GGA-PBEsol predicts that chalcopyrite-type zinc germanium phosphide (geometry: r2SCAN) (remark: on the structure from r²SCAN, of the electrons alone, at long wavelengths) has a n of 3.51 and a Δn of 0.0467. In experiments on ZnGeP2 (I-42d), the refractive index is 3.14 (at 2300 nm) and the size of the birefringence is 0.04 (chalcopyrite, approximate). r2SCAN with spin-orbit coupling gives InI (indium(I) iodide) (space group Cmcm) (based on the r²SCAN-rVV10 crystal structure) (remark: by independent particles and with the shift to HSE06's gap, at long wavelengths) a n of 3.01 and a Δn of 0.241.